Calculated properties

Compound	Symmetry	Method	Result
Al₂Mn	No. 63	r²SCAN	energy above hull 0.0 meV/atom; cohesive energy 3.74 eV/atom; states at Fermi level 0.36 per eV per atom; unenhanced Sommerfeld coefficient 2.58 mJ/(mol K²); density 4.27 g/cm³
Bi₆AuPt	No. 148	r2SCAN+rVV10	energy above hull 60 meV/atom; cohesive energy 3.20 eV/atom; states at Fermi level 0.44 per eV per atom; unenhanced Sommerfeld coefficient 8.40 mJ/(mol K²); density 12.16 g/cm³; formation energy with spin-orbit coupling -0.006 eV/atom
Ca3RuO6	P21/c	r²SCAN	isochoric heat capacity (50 K) 28 J/(mol K); isochoric heat capacity (100 K) 83 J/(mol K); isochoric heat capacity (200 K) 162 J/(mol K); isochoric heat capacity (298 K) 200 J/(mol K); isochoric heat capacity (600 K) 235 J/(mol K); isochoric heat capacity (1000 K) 244 J/(mol K)
MoTa₃O₆	No. 146	PBEsol+DMFT	electronic heat capacity coefficient γ 14.10 mJ/(mol K²)